Calculated properties

With DFT-r2SCAN, we obtain for 18H-SiC (space group P3m1, #156) (remark: signs depend on the cell's orientation) a second-harmonic generation coefficient d33 of 9.39 pm/V, a second-harmonic generation coefficient d31 of -5.76 pm/V and a second-harmonic generation coefficient d22 of 0.00 pm/V.
Calculations on CaNbO2N (space group Pmc21) with DFT-r2SCAN (remark: signs depend on the cell's orientation) yield a second-harmonic generation coefficient d33 of -53.7 pm/V, a second-harmonic generation coefficient d32 of -14.1 pm/V and a second-harmonic generation coefficient d31 of -8.59 pm/V.
Calculations on Zn2Sc2O5 (space group R3m, #160) with DFT-r2SCAN (remark: signs depend on the cell's orientation) yield a second-harmonic generation coefficient d22 of -3.87 pm/V, a second-harmonic generation coefficient d33 of -0.68 pm/V and a second-harmonic generation coefficient d31 of 0.16 pm/V.
With DFT-r2SCAN, we obtain for RhNbO4 (space group I41md, #109) (remark: signs depend on the cell's orientation) a second-harmonic generation coefficient d31 of -40.7 pm/V and a second-harmonic generation coefficient d33 of -20.5 pm/V.
Calculations on Ag3NbTe2S2 (space group Cmm2, #35) with DFT-r2SCAN (remark: signs depend on the cell's orientation) yield a second-harmonic generation coefficient d31 of 15.5 pm/V, a second-harmonic generation coefficient d33 of -14.5 pm/V and a second-harmonic generation coefficient d32 of -0.29 pm/V.
Calculations on RbGe3TaO9 (space group P-6c2) with DFT-r2SCAN (remark: signs depend on the cell's orientation) yield a second-harmonic generation coefficient d22 of -0.14 pm/V.
Calculations on CaGa2O4 (space group Ama2, #40) with DFT-r2SCAN (remark: signs depend on the cell's orientation) yield a second-harmonic generation coefficient d33 of 1.48 pm/V, a second-harmonic generation coefficient d32 of -0.70 pm/V and a second-harmonic generation coefficient d31 of -0.43 pm/V.
With DFT-r2SCAN, we obtain for Rb2Sr2(CO3)3 (space group I213, #199) (remark: signs depend on the cell's orientation) a second-harmonic generation coefficient d14 of -0.20 pm/V.
With DFT-r2SCAN, we obtain for Zr2NiRuSb2 (space group I-42d, #122) (remark: signs depend on the cell's orientation) a second-harmonic generation coefficient d14 of 41.3 pm/V.
Calculations on Sr2ZnP2 (space group Cmc21, #36) with DFT-r2SCAN (remark: signs depend on the cell's orientation) yield a second-harmonic generation coefficient d33 of -10.4 pm/V, a second-harmonic generation coefficient d32 of 6.62 pm/V and a second-harmonic generation coefficient d31 of -0.58 pm/V.
Calculations on defect chalcopyrite HgIn2Te4 (space group I-4, #82) with DFT-r2SCAN (remark: signs depend on the cell's orientation) yield a second-harmonic generation coefficient d14 of 144 pm/V and a second-harmonic generation coefficient d31 of -20.6 pm/V.
Calculations on Na(C2H5O2N)(NO3) (space group Cc, #9) with DFT-r2SCAN (remark: signs depend on the cell's orientation) yield a second-harmonic generation coefficient d32 of -0.43 pm/V, a second-harmonic generation coefficient d31 of 0.41 pm/V, a second-harmonic generation coefficient d33 of 0.37 pm/V, a second-harmonic generation coefficient d13 of -0.26 pm/V, a second-harmonic generation coefficient d12 of 0.25 pm/V and a second-harmonic generation coefficient d11 of -0.24 pm/V.